Calculated properties

crystal, symmetry, method, calculated band gap [eV]
NaLiZnTe₂, P3m1, r2SCAN+D3(BJ), 1.4